Computed values

1. tetragonal CoFeIn2La6 (101) (space group I4mm, no. 107), terminated by La3In over Fe and, on the other side, terminated by Co over La3In and Fe: r2SCAN surface energy averaged over both terminations 0.82 J/m², mean tensile surface stress averaged over in-plane directions 0.2 N/m
2. PuCo2Si2 (space group I4/mmm), (101) surface, ending in Pu over Co and, on the other side, ending in Co over Si: r2SCAN surface energy averaged over both terminations 2.10 J/m², mean tensile surface stress averaged over in-plane directions 0.9 N/m
3. tetragonal Au2Si2Sr (101) (space group I4/mmm, no. 139), terminated by Sr over Au and, on the other side, terminated by Au over Si: r2SCAN surface energy averaged over both terminations 0.94 J/m², mean tensile surface stress averaged over in-plane directions 1.7 N/m
4. FeCo3 (space group P4/mmm), (001) surface, ending in Co over Co and Co and, on the other side, ending in Co over Fe, Co and Fe: r2SCAN surface energy averaged over both terminations 2.75 J/m², mean tensile surface stress averaged over in-plane directions 2.7 N/m
5. SrCu3Ru4O12 (space group Im-3), (100) surface, ending in SrCu3O4 over 2 O and, on the other side, ending in 2 O over 2 O and 4 Ru: r2SCAN surface energy averaged over both terminations 1.41 J/m², mean tensile surface stress averaged over in-plane directions 0.3 N/m
6. triclinic CuOZr6 (010) (space group P-1, no. 2), terminated by Cu over Zr and, on the other side, terminated by Zr over Zr and Zr: r2SCAN surface energy averaged over both terminations 1.78 J/m², mean tensile surface stress averaged over in-plane directions 1.1 N/m
7. VO2 (space group Pca21), (100) surface, ending in O over O and V: r2SCAN+U surface energy averaged over both terminations 1.06 J/m², occupied surface-state energy referenced to the valence band top 0.20 eV, mean tensile surface stress averaged over in-plane directions -0.1 N/m
8. monoclinic F6MgSn2 (011) (space group P21/c, no. 14), terminated by F over Sn and, on the other side, terminated by F over F and Sn: r2SCAN surface energy averaged over both terminations 0.35 J/m², occupied surface-state energy referenced to the valence band top 0.23 eV, mean tensile surface stress averaged over in-plane directions 0.1 N/m
9. trigonal chromium(III) telluride (0001) (space group P-31c, no. 163), terminated by Cr over 3 Te and, on the other side, terminated by 3 Te over Cr: r2SCAN surface energy averaged over both terminations 0.46 J/m², mean tensile surface stress averaged over in-plane directions 0.4 N/m
10. rhombohedral MgOSc2 (10-11) (space group R-3m, no. 166), terminated by Mg over Sc and, on the other side, terminated by Sc over O: r2SCAN surface energy averaged over both terminations 1.28 J/m², mean tensile surface stress averaged over in-plane directions 1.0 N/m
11. tetragonal vanadium antimonate (101) (space group I41md, no. 109), terminated by half a layer of O over SbO2 and, on the other side, terminated by half a layer of O over Sb: r2SCAN surface energy averaged over both terminations 0.74 J/m², mean tensile surface stress averaged over in-plane directions 0.0 N/m
12. tetragonal Se5SnSr4 (100) (space group I4, no. 79), terminated by SnSe over SrSe and, on the other side, terminated by SrSe over SrSe, SrSe and SrSe: r2SCAN+rVV10 surface energy averaged over both terminations 0.58 J/m², E_CBM − ESS (lowest unoccupied surface state) 0.17 eV, mean tensile surface stress averaged over in-plane directions 0.4 N/m
13. monoclinic AsCdGeP (110) (space group Cc, no. 9), terminated by half a layer of Cd over As and, on the other side, terminated by half a layer of Cd over As and Ge: r2SCAN surface energy averaged over both terminations 0.78 J/m², mean tensile surface stress averaged over in-plane directions 0.7 N/m
14. hexagonal neodymium orthophosphate (21-30) (space group P6222, no. 180), terminated by O (out of NdPO6) over O, NdP (out of Nd2P2O2), O, 3 O (out of NdPO6), O, O, Nd2P2O (out of Nd2P2O2) and O and, on the other side, terminated by O (out of Nd2P2O2) over NdPO3 (out of NdPO6), O, NdPO2 (out of Nd2P2O2), O, NdPO5 (out of NdPO6) and O: r2SCAN surface energy averaged over both terminations 0.70 J/m², occupied surface-state energy referenced to the valence band top 0.54 eV, mean tensile surface stress averaged over in-plane directions 1.4 N/m